Simulation summary

Formula, Space group, Functional, Remark, Result
orthorhombic Li2CsAs, "Pmmn, orthorhombic", DFT-LDA, -, unit cell volume (Z = 2) 199.2 Å³
AgCd2AlS4, Pmn21, HSE06 hybrid DFT, -, cell volume 375.5 Å³; number of atoms in the cell 16
Ra2AgFeS4, P21/m, r2SCAN+rVV10, -, cell volume 420.3 Å³; number of formula units Z 2; volume per atom 26.27 Å³
rhombohedral Bi2Ru3Ti2, "R3m, rhombohedral", HSE06 hybrid DFT, -, "unit cell volume (hexagonal axes, 21 atoms) 366.4 Å³; volume per atom 17.45 Å³"
orthorhombic ordered Cs0.6Li0.4Br, "Imm2, orthorhombic", r2SCAN+rVV10, -, unit cell volume (20 atoms) 659.4 Å³
tetragonal Pt5ScS, "P4/mmm, tetragonal", HSE06 hybrid DFT, -, cell volume 110.2 Å³; number of atoms in the cell 7; volume per atom 15.74 Å³
monoclinic CrW5, "C2/m, monoclinic", r2SCAN meta-GGA, -, volume of the conventional unit cell 183.3 Å³; number of atoms in the cell 12
tetragonal Cu7Ir, "P4/mmm, tetragonal", DFT (PBEsol), -, volume of the unit cell 94.74 Å³; number of formula units Z 1
orthorhombic NbMgB4, "Immm, orthorhombic", r2SCAN meta-GGA, -, volume of the conventional unit cell (12 atoms) 111.1 Å³
monoclinic Cu2Ba2STeSe, "Cm, monoclinic", PET-OMAD-S (machine-learned potential), -, cell volume V 351.9 Å³; number of atoms in the cell 14
Bi, I4/mmm, MACE-MPA-0 (machine-learned potential), doubtful: it relaxed to a cell whose proportions differ from the given one's by over 8%, unit-cell volume 63.55 Å³; number of atoms in the cell 2; volume per atom 31.78 Å³
YCu, Pm-3m, PET-OMat-S (machine-learned potential), -, unit cell volume (Z = 1) 41.82 Å³
monoclinic AlGa2P3, "Cm, monoclinic", r2SCAN meta-GGA, -, volume of the unit cell (Z = 4) 487.9 Å³; volume per atom 20.33 Å³
orthorhombic Zn2Cd5Se3Te4, "Imm2, orthorhombic", DFT (PBEsol), -, unit cell volume 668.9 Å³; number of formula units Z 2; volume per atom 23.89 Å³
orthorhombic In2PCl, "Pmn2_1, orthorhombic", MACE-MPA-0 (machine-learned potential), -, unit cell volume 205.2 Å³; number of atoms in the cell 8
tetragonal AlNiLaGe2, "I4mm, tetragonal", r2SCAN meta-GGA, -, unit cell volume (Z = 2) 187.5 Å³; volume per atom 18.75 Å³
tetragonal Sc2Cu2Sr3O5S2, "I4/mmm, tetragonal", r2SCAN+rVV10, -, conventional cell volume (28 atoms) 423.9 Å³; volume per atom 15.14 Å³
orthorhombic Co4Zr3Ge4, "Immm, orthorhombic", r2SCAN meta-GGA, -, conventional cell volume (Z = 2) 330.2 Å³
hexagonal Al3CuHf3Si2, "P-62m, hexagonal", rVV10, -, conventional cell volume (9 atoms) 148.4 Å³
trigonal Co2Rb3H9, "P-3m1, trigonal", r2SCAN meta-GGA, -, volume of the conventional unit cell (14 atoms) 184.9 Å³
orthorhombic InSmBa2Te5, "Cmc2_1, orthorhombic", DFT (PBE), -, volume of the unit cell (Z = 4) 1359 Å³
Fr4AmO4, C2/m, r2SCAN+rVV10, -, unit-cell volume 463.0 Å³; number of formula units Z 2
trigonal CuBa2, "P-3m1, trigonal", DFT (PBEsol), -, cell volume 134.6 Å³; number of formula units Z 1
cubic HgCuSbSe3, "P2_13, cubic", r2SCAN+rVV10, -, cell volume (24 atoms) 669.1 Å³
tetragonal Cu2K3Br7, "I4/mmm, tetragonal", r2SCAN+U+rVV10, -, cell volume V (Z = 2) 670.3 Å³
tetragonal NiCo2Ir12, "I4/m, tetragonal", MACE-MPA-0 (machine-learned potential), -, conventional cell volume 414.5 Å³; number of atoms in the cell 30
PbO, P4/nmm, DFT-LDA, -, cell volume (4 atoms) 75.20 Å³
orthorhombic Al10Cu2PtAg3, "Amm2, orthorhombic", EAM (force field), -, cell volume V 508.1 Å³; number of atoms in the cell 32; volume per atom 15.88 Å³
hexagonal RbGe3TaO9, "P-6c2, hexagonal", r2SCAN meta-GGA, -, unit cell volume (Z = 2) 441.6 Å³; volume per atom 15.77 Å³
Sr2Cu2GaGe3, Amm2, DFT (PBEsol), -, unit cell volume (16 atoms) 323.2 Å³; volume per atom 20.20 Å³
orthorhombic PdY, "Cmcm, orthorhombic", r2SCAN meta-GGA, -, volume of the unit cell (8 atoms) 178.4 Å³
trigonal ordered Sc0.5Ga0.5N, "P3m1, trigonal", HSE06 hybrid DFT, -, volume of the unit cell (4 atoms) 51.63 Å³